First-principles data

Within DFT (r2SCAN), Ce3NaGeS7 (#173) is found to have a theoretical smallest direct band-gap energy Eg,dir of 0.88 eV. Within hybrid DFT (HSE06), NbTlO2F2 (#38) is found to have a theoretical smallest direct band-gap energy Eg,dir of 5.00 eV.